Within DFT (r2SCAN), BaO₁₄P₄Rh₂ (P1̄) is found to have a static dielectric constant κ of 6.7. Within r2SCAN+U, Cr2F5 (C2/c) is found to have a net spin moment of 0.00 μB per atom. Te₅Ti (Cmcm) was studied in optB86b-vdW, where its net spin moment equals 0.00 μB per atom. Mn₃N (Amm2) was studied in DFT (r2SCAN), where its shear modulus μ equals 87.7 GPa, its Young modulus equals 204 GPa, its transverse contraction ratio equals 0.16, its ρ equals 6.18 g/cm³, its bulk modulus (K) equals 102 GPa and its universal elastic anisotropy (AU) equals 0.25. BaLaMg₁₀ (Pmmm) was studied in DFT (r2SCAN), where its hyperbolic bandwidth equals 0.00 eV and its mean ε2 over 800–2500 nm (interband only, no Drude term) equals 41. Cl₃Fe (P312) was studied in r2SCAN+U+rVV10 and HSE06, where its k²_max (thickness-shear mode) equals 0.0 %, its thin-film piezo coefficient e31f (max.) equals 0.00 C/m2 and its maximum harvesting FOM (e31,f)²/(ε_0ε_r) equals 0 GPa. Within AM05, B₆Yb (Pm3̄m) is found to have a net spin moment of 0.00 μB per atom. Within r2SCAN+rVV10, B₄Cl₄ILa₄ (C2/m) is found to have a cell volume per atom of 23.2 Å³/atom. Li5BO4 (Pbca) was studied in DFT (r2SCAN), where its shear modulus μ equals 65 GPa and its Young modulus equals 159 GPa. Within DFT (r2SCAN), As₂HfPd₇ (I4/mmm) is found to have a compression modulus of 162 GPa. Within DFT (r2SCAN), CaMg₂O₁₂S₃ (P6₃/m) (remark: has imaginary modes) is found to have an electronic dielectric constant of 2.44, an index of refraction (n) of 1.56, a n_max − n_min of 0.007, a reflectance in the transparent region below the gap of 0.048, an optical polarizability of 17.2 Å³ per formula unit and a highest polar longitudinal optical phonon frequency of 1295 cm-1. Cd₇Th₆ (Pbam) was studied in DFT (r2SCAN), where its density of states at the Fermi level with spin-orbit coupling equals 0.72 per eV per atom. Within HSE06 + SOC, p-type conduction in AsPSiZn (I2₁2₁2₁) is found to have a maximum power factor per unit relaxation time (PF/τ) for Seebeck magnitudes ≥ 100 μV/K at 300 K of 11 ×10¹⁰ W/(m K² s) and a maximum power factor per unit relaxation time (PF/τ) for Seebeck magnitudes ≥ 100 μV/K at 600 K of 41 ×10¹⁰ W/(m K² s). GaV₃ (Fm3̄m) was studied in DFT (r2SCAN), where its cell volume per atom equals 13.9 Å³/atom. Within DFT (r2SCAN), Ba8Y4CuW3O24 (I4/mmm) is found to have a net spin moment of 0.00 μB per atom. Within r2SCAN, with independent particles, SiSn₂Ti₆ (P6̄2m) is found to have a k (film, λ = 365 nm) of 2.58 and an index of refraction of the film at 365 nm of 2.15.